Compound	Symmetry	Functional	Remark	Result
NbAlO₃	Pca2₁	r²SCAN	-	volume of the conventional unit cell 218.4 Å³; number of formula units Z 4; volume per atom 10.92 Å³
Pd₇Rh	Fm-3m	MACE-MPA-0 (machine-learned potential)	-	volume of the conventional unit cell (32 atoms) 489.1 Å³
IrFeGd	Imma	GGA-PBE	-	volume of the conventional unit cell (Z = 4) 208.8 Å³
Au₄Ca₃Sr	P3m1	r²SCAN	-	volume of the conventional unit cell 244.5 Å³; number of formula units Z 1
Fr2Ti2O5	C2/m	r2SCAN+U	-	volume of the conventional unit cell (18 atoms) 337.1 Å³
ScCsTe₃	Cmcm	r2SCAN+rVV10	-	volume of the conventional unit cell (20 atoms) 748.6 Å³
β-tin Si	I41/amd	PET-OMAD-S (machine-learned potential)	-	volume of the conventional unit cell 60.18 Å³; number of atoms in the cell 4; volume per atom 15.04 Å³
AuZnAgSiTe₄	I-4	r²SCAN	-	volume of the conventional unit cell 471.8 Å³; number of atoms in the cell 16; volume per atom 29.49 Å³
BiNa₂IO₆	Fm-3m	MACE-MPA-0 (machine-learned potential)	-	volume of the conventional unit cell (Z = 4) 590.2 Å³; volume per atom 14.76 Å³
Sn₃MnTe₄	Pm-3m	SevenNet-0 (machine-learned potential)	not the ground state	volume of the conventional unit cell (Z = 1) 249.0 Å³
GaAl2V3O12	P-1	HSE	-	volume of the conventional unit cell (Z = 2) 430.9 Å³
Ti₂SrBaO₆	I4mm	SCAN	-	volume of the conventional unit cell 249.5 Å³; number of atoms in the cell 20